Calculated properties

compound; space group; system; method; remark; result
Ta6Sr3Si4O26; P-62m; N substitutional on O (N_O), 3g (0.71, 0, 0.5); r2SCAN with HSE06 band edges; further charges may be stable; "(+2/+3) thermodynamic transition level above the valence band edge 1.42 eV; (+2/+3) thermodynamic transition level below the conduction band edge 3.29 eV; (+1/+2) thermodynamic transition level above the valence band edge 1.74 eV; (+1/+2) thermodynamic transition level below the conduction band edge 2.97 eV; (-1/+1) thermodynamic transition level above the valence band edge 2.05 eV; (-1/+1) thermodynamic transition level below the conduction band edge 2.66 eV"
ordered Ba0.25Sr0.75O; Cmmm; La substitutional on Ba (La_Ba); hybrid DFT (HSE06); -; "(0/+1) thermodynamic transition level above the valence band edge 4.16 eV; (0/+1) thermodynamic transition level below the conduction band edge 0.01 eV"
sinoite (Si2N2O); -; pair made of a C substitutional on N and a vacancy on the N sublattice (C_N–V_N); DFT (r2SCAN); "C_N–v_N(+1) can rearrange into a lower defect; C_N–v_N(0) can rearrange into a lower defect; C_N–v_N can rearrange into a lower defect"; (0/+1) thermodynamic transition level above the valence band edge 0.98 eV
SbAsTeSe2; R3m; vacancy on the Se sublattice (V_Se), 3a site at (0, 0, 0.39); hybrid DFT (HSE06); further charges may be stable; "(+1/+2) thermodynamic transition level above the valence band edge 0.48 eV; (+1/+2) thermodynamic transition level below the conduction band edge 0.00 eV; (0/+1) thermodynamic transition level above the valence band edge 0.48 eV; (0/+1) thermodynamic transition level below the conduction band edge 0.00 eV"
Sr3GeO5; P4/ncc; Eu substitutional on Sr (Eu_Sr), 4c position, (x, y, z) = (0.25, 0.25, -0.01); hybrid DFT (HSE06); -; "(0/+1) thermodynamic transition level above the valence band edge 2.58 eV; (0/+1) thermodynamic transition level below the conduction band edge 2.04 eV"
ZrSrF6; Cmme; H in an interstitial position (H_i); DD-RSH-CAM; -; "(-1/+1) thermodynamic transition level above the valence band edge 8.86 eV; (-1/+1) thermodynamic transition level below the conduction band edge 3.72 eV"
β-Si3N4; P63/m; H substitutional on N (H_N), crystallographic site 2c: x/a = 1/3, y/b = 2/3, z/c = 0.25; hybrid DFT (HSE06); -; "(0/+2) thermodynamic transition level above the valence band edge 2.04 eV; (0/+2) thermodynamic transition level below the conduction band edge 3.73 eV; (-2/0) thermodynamic transition level above the valence band edge 4.40 eV; (-2/0) thermodynamic transition level below the conduction band edge 1.37 eV"
TeSe2; R-3m; F substitutional on Se (F_Se); r2SCAN+rVV10 with HSE06 band edges; -; "(0/+1) thermodynamic transition level above the valence band edge 0.41 eV; (0/+1) thermodynamic transition level below the conduction band edge 0.00 eV"